r2SCAN gives cubic Cu3V4O12 in Im-3 an energy span of the magnon dispersion of 463 meV.
r2SCAN gives tetragonal V2Co2Zn in P4/mbm (remark: The state that began with all its spins parallel has lost its moments, and lies 11 meV per spin above this order in r2SCAN, which is far less than parallel spins do in the model. So its spins don't follow the model, and none of these values can be relied on) an energy span of the magnon dispersion of 205 meV and a slowest spin-wave velocity v_sw of 31 km/s.